Calculations on Rb2SrSnPbSe4 in Cm with HISS (remark: doubtful: it includes the strain energy of another functional's geometry) yield a ΔE_mix vs. C2/m Rb₂SrSn₂Se₄ and C2/m Rb₂SrPb₂Se₄ of -0.396 meV/atom.